Cs2YGaBr6 (cesium yttrium gallium bromide) (P21/c) / r²SCAN+rVV10 / electron band mass 0.95 m₀
B3P2As (P3m1) / r2SCAN / electron band mass 0.30 m₀
CaSO (Imm2) / PBEsol / electron band mass 0.47 m₀
Cu4In4TeSe3S4 (P1) / HSE06 / electron band mass 0.11 m₀
SrCaMn2O6 (Pmc21) / r²SCAN+U / electron band mass 0.52 m₀
Sr4Al6WO16 (I-43m) / r2SCAN / electron band mass 0.57 m₀
O'3-NaNiO2 (C2/m) / r²SCAN+U / electron band mass 1.70 m₀
AlVO4 (aluminum vanadium oxide) (F-43m) / r²SCAN+D3(BJ)-ATM / electron band mass 3.38 m₀
BaMn2O3 (Immm) / r²SCAN+U / electron band mass 0.46 m₀
LaSeF (P-6m2) / r2SCAN / electron band mass 0.42 m₀
Sn2PtSe3S3 (P1) / r²SCAN+rVV10 / electron band mass 0.46 m₀
MgAs2O6 (P63/mcm) / r2SCAN / electron band mass 0.40 m₀
Mn5CrO12 (C2/m) / r²SCAN+U+rVV10 / electron band mass 4.20 m₀
SnSe (tin selenide) (I4/m), +1.6% (001) biaxial strain, out-of-plane dimension fixed / PBEsol / electron band mass 0.45 m₀
KHg2SnBr8 (P-1) / r²SCAN+rVV10 / electron band mass 8.90 m₀
K4(H2P2O7)2·H2O (C2/c) / r2SCAN / electron band mass 0.54 m₀